Computed values

Crystal & Space group & Method & Result \\
\hline
Sc2O2ClBr & Pmm2 & LDA & unit cell volume 109.8 Å³; number of formula units Z 1 \\
Ti3GaN2 & P63/mmc, no. 194 & PBEsol & unit cell volume 138.6 Å³; number of formula units Z 2; volume per atom 11.55 Å³ \\
Ce2CrN3 & Immm & r2SCAN & cell volume 163.7 Å³; number of atoms in the cell 12 \\
Sc3As2Se & Immm & PET-OMAD-S (machine-learned potential) & unit cell volume 237.2 Å³; number of atoms in the cell 12 \\